Calculated properties

According to PBE, orthorhombic YV5Al7 in Imm2 has a unit cell volume of 426.9 Å³ and a number of formula units Z of 2.

At the r2SCAN level, monoclinic K3NaRu2O8 in C2/c shows a unit cell volume of 923.4 Å³, a number of formula units Z of 4 and a volume per atom of 16.49 Å³.

According to r2SCANh, triclinic PbMg15Ge8Si8N32 in P1 has a unit cell volume (Z = 1) of 720.0 Å³.

According to r2SCAN+rVV10, NiAs-type titanium(II) sulfide has a unit cell volume of 58.76 Å³ and a number of atoms in the cell of 4.

At the r2SCAN level, rhombohedral GeSi6C in R3m shows a unit cell volume (hexagonal axes, Z = 3) of 435.5 Å³.

At the r2SCAN level, trigonal Co2AlSi2 in P3m1 shows a unit cell volume (5 atoms) of 60.15 Å³.

According to HSE06, tetragonal HfW2N in P4/nmm has a unit cell volume of 110.6 Å³ and a number of formula units Z of 2.

According to PBEsol, orthorhombic FePdNi in Imm2 has a unit cell volume (Z = 2) of 73.40 Å³.

At the PBEsol level, tetragonal FeRh5Ni2 in I4/mmm shows a unit cell volume of 202.4 Å³ and a number of formula units Z of 2.

At the r2SCAN level, Na2NiRuAs2 in P-4m2 shows a unit cell volume of 109.8 Å³ and a number of atoms in the cell of 6.

According to r2SCAN, orthorhombic TiPd5Au4 in Cmmm has a unit cell volume of 318.4 Å³, a number of formula units Z of 2 and a volume per atom of 15.92 Å³.

At the BEEF-vdW level, cubic BaNbO3 shows a unit cell volume of 70.65 Å³ and a number of atoms in the cell of 5.

At the r2SCAN level, tetragonal Np2CoSb3 in P4mm shows a unit cell volume (12 atoms) of 307.4 Å³ and a volume per atom of 25.62 Å³.

At the PBE+D3(BJ) level, Li2CaSiO4 in P-3m1 shows a unit cell volume (8 atoms) of 85.90 Å³ and a volume per atom of 10.74 Å³.

At the CHGNet 0.3.0 (machine-learned potential) level, BaPd5 in P6/mmm shows a unit cell volume (Z = 1) of 120.6 Å³.

According to r2SCAN, triclinic Zr7N4O8 in P-1 has a unit cell volume (Z = 1) of 234.3 Å³ and a volume per atom of 12.33 Å³.